Simulation summary

At the a learned potential level, monoclinic AlNbO₄ (pair: Al Nb) shows a minimum ΔE_swap for one atom pair (MLIP energies and geometries, no DFT relaxation) of 1.11 eV and an E(lowest other ordering) − E(crystal) from an ML potential (ML-relaxed cells without DFT relaxation, smallest cells only unless clearly negative in another) of 56 meV/atom.